Simulation summary

When Mg4CaSrO6 (C2/m) is calculated with PET-MAD-S 1.6 (machine-learned potential), the unit-cell volume is 283.1 Å³ and the number of formula units Z is 2.

We ran PET-OMAD-S (machine-learned potential) on ThCr2Si2-type Co2SrSi2 and found that its unit cell volume (10 atoms) is 158.7 Å³.

When B2NAs (Amm2) is calculated with PBE+D3(BJ), the cell volume (Z = 2) is 101.6 Å³.

When WAl (P4/mmm) is calculated with LDA, the cell volume V (Z = 1) is 29.62 Å³ and the volume per atom is 14.81 Å³.

We ran r2SCAN on CrNb5O4 (P4/mmm) and found that its unit cell volume is 130.8 Å³, its number of formula units Z is 1 and its volume per atom is 13.08 Å³.

We ran r2SCAN on AlZnPtIr (F-43m) and found that its unit-cell volume (Z = 4) is 220.5 Å³.

When AlScO3 (R-3) is calculated with rigid-ion Morse (force field), the unit cell volume (hexagonal axes, Z = 6) is 301.2 Å³.

When ZrAl2BaO6 (P-3m1) is calculated with TM, the conventional cell volume is 127.7 Å³, the number of atoms in the cell is 10 and the volume per atom is 12.77 Å³.

When SnGe2SiO8 (P2/m) is calculated with MACE-MPA-0 (machine-learned potential), the unit cell volume is 119.9 Å³ and the number of atoms in the cell is 12.

When Ga3PAs2 (P3m1) is calculated with PBE, the cell volume V (6 atoms) is 136.6 Å³.

We ran r2SCAN on Pb2BaF6 (Immm) and found that its unit cell volume is 325.8 Å³, its number of formula units Z is 2 and its volume per atom is 18.10 Å³.

When Ga2ZnO4 spinel is calculated with r2SCAN, the unit cell volume (Z = 8) is 577.9 Å³.

We ran MACE-MPA-0 (machine-learned potential) on ordered Mg0.25Hg0.25Zn0.5S (P3m1) and found that its cell volume (8 atoms) is 180.8 Å³ and its volume per atom is 22.60 Å³.

We ran HSE06 on sanmartinite (WZnO4) and found that its cell volume V is 133.2 Å³ and its number of formula units Z is 2.

When LaScP2 (R-3m) is calculated with MACE-MPA-0 (machine-learned potential), the volume of the unit cell (hexagonal axes, Z = 3) is 273.1 Å³.

We ran PBEsol on B3 ZnO and found that its cell volume V is 94.73 Å³ and its number of formula units Z is 4.

We ran r²SCAN+D3(BJ) on CrCl2 (Cmc2_1) (remark: not the ground state) and found that its unit-cell volume is 272.2 Å³ and its number of atoms in the cell is 12.

When Ta (Im-3m) is calculated with revPBE, the unit-cell volume (2 atoms) is 37.03 Å³ and the volume per atom is 18.52 Å³.

When RhMnZr2 (P4/mmm) is calculated with AM05, the unit cell volume (Z = 1) is 65.16 Å³.

We ran r2SCAN on ordered Mg0.5Cd0.5BeTe2 (I-42m) and found that its unit cell volume (16 atoms) is 450.9 Å³.

We ran r²SCAN+U+rVV10 on Sn2Mn2O5 (P-1) and found that its unit cell volume is 983.5 Å³ and its number of atoms in the cell is 72.

We ran r2SCAN on Cu2V6Ti3Ta (R3m) and found that its conventional cell volume (hexagonal axes, 36 atoms) is 517.7 Å³.

We ran PBEsol on HgGa2Se2Te2 (C2) and found that its volume of the conventional unit cell (14 atoms) is 397.2 Å³.

When Pd2CuIn (I4/mmm) is calculated with optB88-vdW, the volume of the conventional unit cell is 125.3 Å³ and the number of atoms in the cell is 8.

When V2Mn2O7 (P2_1/c) is calculated with r²SCAN+U, the unit cell volume is 279.2 Å³ and the number of formula units Z is 2.

When Bi2S3 (R-3m) is calculated with r²SCAN+rVV10, the unit cell volume (hexagonal axes, 15 atoms) is 392.4 Å³.

We ran r²SCAN+rVV10 on YLa3K4Te8 (R-3m) and found that its volume of the conventional unit cell (hexagonal axes, 48 atoms) is 1802 Å³.

When Cu2LiSbS4 (I-42m) is calculated with SevenNet-0 (machine-learned potential), the unit cell volume (Z = 2) is 326.8 Å³.

When IrLiF6 (R-3) is calculated with PET-OMat-S (machine-learned potential), the conventional cell volume (hexagonal axes, 24 atoms) is 333.0 Å³.

When SnAl2GaLa2 (P-6m2) is calculated with PBEsol, the conventional cell volume is 148.8 Å³ and the number of atoms in the cell is 6.

When Sr7Bi2Sn23O32 (P1) is calculated with r2SCAN, the unit-cell volume (64 atoms) is 1204 Å³.

When Ga4Mn3PdY2 (P-4m2) is calculated with r2SCAN, the volume of the unit cell (Z = 1) is 186.2 Å³ and the volume per atom is 18.62 Å³.